tetragonal BaRuIrAs2 in I-4m2, No. 119 was studied in PET-OMAD-S (machine-learned potential), where its unit cell volume (10 atoms) equals 209.9 Å³.

Within PET-MAD-S 1.6 (machine-learned potential), tetragonal PtGaAgZn in P4mm, No. 99 is found to have a unit cell volume (Z = 1) of 63.40 Å³.